compound; space group; theory; result
MgSn2ZnO4; P4mm; PBE+D3(BJ); volume of the conventional unit cell (8 atoms) 135.4 Å³
rhombohedral BTe; R3̄m, no. 166; rVV10; "volume of the conventional unit cell (hexagonal axes, 12 atoms) 254.1 Å³; volume per atom 21.17 Å³"